Calculated properties

Task: estimate the r2SCAN+rVV10 result for TlF [Cmcm] (remark: without LO-TO splitting).
Answer: highest zone-center phonon 243 cm-1

Task: estimate the r2SCAN+rVV10 result for thallium tribromide [R-3m] (remark: without LO-TO splitting).
Answer: highest zone-center phonon 168 cm-1